DFT results

V2MnFe (Fm-3m) by DFT (PBEsol) → lowest zone-center optical phonon frequency (negative if imaginary) 219.1 cm-1
NbV3O10 (P1), at 3 GPa by hybrid DFT (HSE06) → computed minimum vertical band gap 3.122 eV
manganese dioxide (MnO2) (Pbca), element: O by r²SCAN, with a core hole → site-averaged oxygen 1s XPS binding energy calculated with a core hole 528.28 eV, largest O 1s core-level shift between any two sites 0.05 eV
beta-SrSi2 (I41/amd) by DFT (r2SCAN) → rigidity modulus 42 GPa, Young's modulus E 101 GPa